{"compound": "zirconium dioxide", "space_group": "P42/nmc", "method": "rigid-ion Morse (force field)", "remark": "doubtful", "unit cell volume (Z = 2) [Å³]": 66.03, "volume per atom [Å³]": 11.00}
{"compound": "Ir2 La3 Pt1 Sn3", "space_group": "P-62m", "method": "PBEsol", "unit cell volume (9 atoms) [Å³]": 203.1}
{"compound": "Bi2 O6 Sr1", "space_group": "P-31m", "method": "PET-MAD-S 1.6 (machine-learned potential)", "unit cell volume (Z = 1) [Å³]": 144.1, "volume per atom [Å³]": 16.02}
{"compound": "NbW2CN2", "space_group": "Amm2", "method": "r2SCAN", "unit cell volume (12 atoms) [Å³]": 125.9}
{"compound": "CuTiRuO6", "space_group": "Pc", "method": "r2SCAN", "unit cell volume [Å³]": 364.7, "number of formula units Z": 4}
{"compound": "At1 F1 Ra1", "space_group": "P4/nmm", "method": "HSE06", "unit cell volume (Z = 2) [Å³]": 200.4, "volume per atom [Å³]": 33.40}
{"compound": "Ag6 Cu1 Sb2", "space_group": "P-62m", "method": "SG4", "unit cell volume [Å³]": 169.1, "number of atoms in the cell": 9}
{"compound": "Ca3 O1 Si1", "space_group": "Imma", "method": "HSE06", "unit cell volume [Å³]": 418.2, "number of formula units Z": 4}